- Sr2ScAgO4 (P4/mmm): r2SCAN meta-GGA unit-cell volume (8 atoms) 135.4 Å³, volume per atom 16.92 Å³
- V4I5Br3 (Cm): rVV10 (remark: not the ground state) unit cell volume 722.7 Å³, number of formula units Z 2
- LaY4P5 (R-3m): DFT (PBE) unit cell volume (hexagonal axes, Z = 3) 711.0 Å³, volume per atom 23.70 Å³
- NiMn2I2 (P-3m1): r2SCAN+rVV10 cell volume (5 atoms) 118.7 Å³, volume per atom 23.74 Å³